formula & symmetry & case & functional & d_max from As to its first coordination shell [Å] & perpendicular strain ε⊥ along the (001) normal [%] \\
\hline
Al₅GaP₅As & Cm & +2% biaxial strain in the (001) plane & r2SCAN & 2.460 & -1.038 \\